Simulation summary

When Mg3TeO6 (magnesium orthotellurate) (R-3) is calculated with DFT (r2SCAN), the vibrational entropy at 50 K is 4 J/(mol K), the vibrational entropy at 100 K is 25 J/(mol K), the vibrational entropy at 200 K is 90 J/(mol K), the vibrational entropy at 298 K is 153 J/(mol K), the vibrational entropy at 600 K is 299 J/(mol K) and the vibrational entropy at 1000 K is 419 J/(mol K).
When MgWRh2 (P4/mmm) is calculated with PBEsol+DMFT, the Sommerfeld constant is 5.736 mJ/(mol K²).
When pyrochlore Y2Pt2O7 is calculated with DFT (r2SCAN), the molar heat capacity at constant volume at 50 K is 26 J/(mol K), the molar heat capacity at constant volume at 100 K is 78 J/(mol K), the molar heat capacity at constant volume at 200 K is 157 J/(mol K), the molar heat capacity at constant volume at 298 K is 205 J/(mol K), the molar heat capacity at constant volume at 600 K is 253 J/(mol K) and the molar heat capacity at constant volume at 1000 K is 266 J/(mol K).
When La6TeSe3S2 (C2/m) is calculated with r2SCAN+rVV10, the formation energy relative to the convex hull is 32 meV per atom, the atomization energy per atom is 5.75 eV per atom, the Fermi-level density of states is 0.58 per eV per atom, the bare Sommerfeld coefficient is 16.3 mJ/(mol K²), the mass density is 6.22 g cm⁻³ and the ΔHf (incl. SOC) is -2.234 eV per atom.
We ran DFT (r2SCAN) on Pd6Au5Bi (Immm) and found that its formation energy relative to the convex hull is 0.0 meV per atom, its atomization energy per atom is 3.82 eV per atom, its Fermi-level density of states is 0.30 per eV per atom, its bare Sommerfeld coefficient is 8.5 mJ/(mol K²), its mass density is 15.11 g cm⁻³ and its ΔHf (incl. SOC) is -0.141 eV per atom.
We ran DFT (r2SCAN) on LiSr3TaO6 (R-3c) and found that its vibrational entropy at 50 K is 23 J/(mol K), its vibrational entropy at 100 K is 81 J/(mol K), its vibrational entropy at 200 K is 190 J/(mol K), its vibrational entropy at 298 K is 275 J/(mol K), its vibrational entropy at 600 K is 448 J/(mol K) and its vibrational entropy at 1000 K is 584 J/(mol K).
When FePt5 (C2/m) is calculated with DFT (r2SCAN), the formation energy relative to the convex hull is 39 meV per atom, the atomization energy per atom is 5.70 eV per atom, the Fermi-level density of states is 0.75 per eV per atom, the bare Sommerfeld coefficient is 10.56 mJ/(mol K²), the mass density is 19.13 g cm⁻³ and the ΔHf (incl. SOC) is -0.172 eV per atom.
We ran DFT (r2SCAN) on Y(HCO2)3 (yttrium formate) (R3m) and found that its vibrational entropy at 100 K is 47 J/(mol K), its vibrational entropy at 200 K is 127 J/(mol K), its vibrational entropy at 298 K is 190 J/(mol K), its vibrational entropy at 600 K is 332 J/(mol K) and its vibrational entropy at 1000 K is 462 J/(mol K).
We ran PBEsol, quasi-harmonic to first order, at constant pressure, with the electrons' part, if any on Ni2RhIr2 (C2/m) and found that its isobaric heat capacity Cp at 300 K (PBEsol) is 123.5 J/(mol K).
When Ca2PdAg6 (C2/m) is calculated with DFT (r2SCAN), the formation energy relative to the convex hull is 89 meV per atom, the atomization energy per atom is 3.03 eV per atom, the Fermi-level density of states is 0.33 per eV per atom, the bare Sommerfeld coefficient is 7.11 mJ/(mol K²) and the mass density is 7.65 g cm⁻³.
We ran DFT (r2SCAN) on Au3Ge2Sb2 (P-1) and found that its formation energy relative to the convex hull is 123 meV per atom, its atomization energy per atom is 3.22 eV per atom, its Fermi-level density of states is 0.39 per eV per atom, its bare Sommerfeld coefficient is 6.37 mJ/(mol K²), its mass density is 10.72 g cm⁻³ and its ΔHf (incl. SOC) is 0.076 eV per atom.
When MnIr2Te6 (C2/m) is calculated with DFT (r2SCAN), the formation energy relative to the convex hull is 60 meV per atom, the atomization energy per atom is 3.78 eV per atom, the Fermi-level density of states is 0.38 per eV per atom, the bare Sommerfeld coefficient is 8.10 mJ/(mol K²), the mass density is 8.84 g cm⁻³ and the ΔHf (incl. SOC) is -0.312 eV per atom.
When Ti7NbN8 (Fm-3m) is calculated with DFT (r2SCAN), the molar heat capacity at constant volume at 50 K is 22 J/(mol K), the molar heat capacity at constant volume at 100 K is 101 J/(mol K), the molar heat capacity at constant volume at 200 K is 227 J/(mol K), the molar heat capacity at constant volume at 298 K is 298 J/(mol K), the molar heat capacity at constant volume at 600 K is 368 J/(mol K) and the molar heat capacity at constant volume at 1000 K is 387 J/(mol K).
When CaPd2Au5 (Pbam) is calculated with DFT (r2SCAN), the formation energy relative to the convex hull is 51 meV per atom, the atomization energy per atom is 3.78 eV per atom, the Fermi-level density of states is 0.25 per eV per atom, the bare Sommerfeld coefficient is 4.64 mJ/(mol K²), the mass density is 14.54 g cm⁻³ and the ΔHf (incl. SOC) is -0.354 eV per atom.
We ran DFT (r2SCAN) on Ba7Ti2Ta4O21 (R-3m) and found that its molar heat capacity at constant volume at 50 K is 143 J/(mol K), its molar heat capacity at constant volume at 100 K is 337 J/(mol K), its molar heat capacity at constant volume at 200 K is 568 J/(mol K), its molar heat capacity at constant volume at 298 K is 680 J/(mol K), its molar heat capacity at constant volume at 600 K is 796 J/(mol K) and its molar heat capacity at constant volume at 1000 K is 830 J/(mol K).
We ran DFT (r2SCAN) on Ni2FeGe (P21/m) and found that its formation energy relative to the convex hull is 67 meV per atom, its atomization energy per atom is 4.60 eV per atom, its Fermi-level density of states is 0.61 per eV per atom, its bare Sommerfeld coefficient is 5.80 mJ/(mol K²) and its mass density is 8.86 g cm⁻³.
When TaRu3 (P-6m2) is calculated with DFT (r2SCAN), the formation energy relative to the convex hull is 311 meV per atom, the atomization energy per atom is 6.67 eV per atom, the Fermi-level density of states is 0.95 per eV per atom, the bare Sommerfeld coefficient is 8.96 mJ/(mol K²), the mass density is 13.73 g cm⁻³ and the ΔHf (incl. SOC) is 0.038 eV per atom.
We ran r2SCAN+rVV10 on glassy (HfO2)0.658(Al2O3)0.242(TiO2)0.099 (remark: a learned potential made the glass) and found that its phonon contribution to the entropy at 300 K is 2.10 k_B per atom and its energy of zero-point motion is 76.3 meV per atom.
When LaPt5 (P6/mmm) is calculated with DFT (r2SCAN), the formation energy relative to the convex hull is 0.0 meV per atom, the atomization energy per atom is 6.22 eV per atom, the Fermi-level density of states is 0.65 per eV per atom, the bare Sommerfeld coefficient is 9.24 mJ/(mol K²), the mass density is 16.52 g cm⁻³ and the ΔHf (incl. SOC) is -0.802 eV per atom. In experiments on it, the Sommerfeld coefficient is 13.98 mJ/(mol K²) (CaCu5 type, polycrystal, low-temperature calorimetry).
We ran DFT (r2SCAN) on BaCoSi2 (R-3m) and found that its formation energy relative to the convex hull is 88 meV per atom, its atomization energy per atom is 4.44 eV per atom, its Fermi-level density of states is 0.41 per eV per atom, its bare Sommerfeld coefficient is 3.84 mJ/(mol K²) and its mass density is 5.18 g cm⁻³.
We ran r2SCAN+rVV10 on UNBr (uranium nitride bromide) (R-3m) and found that its formation energy relative to the convex hull is 25 meV per atom, its atomization energy per atom is 5.91 eV per atom, its Fermi-level density of states is 0.74 per eV per atom, its bare Sommerfeld coefficient is 5.22 mJ/(mol K²), its mass density is 8.61 g cm⁻³ and its ΔHf (incl. SOC) is -1.835 eV per atom.
We ran PBEsol+DMFT on PtRu3 (Pm-3m) and found that its Sommerfeld constant is 12.964 mJ/(mol K²).
When MgZrTi (Cmcm) is calculated with DFT (r2SCAN), the formation energy relative to the convex hull is 53 meV per atom, the atomization energy per atom is 3.99 eV per atom, the Fermi-level density of states is 0.64 per eV per atom, the bare Sommerfeld coefficient is 4.50 mJ/(mol K²) and the mass density is 4.27 g cm⁻³.
When Ca3Ag4In4 (Immm) is calculated with DFT (r2SCAN), the formation energy relative to the convex hull is 41 meV per atom, the atomization energy per atom is 2.86 eV per atom, the Fermi-level density of states is 0.44 per eV per atom, the bare Sommerfeld coefficient is 11.4 mJ/(mol K²) and the mass density is 6.25 g cm⁻³.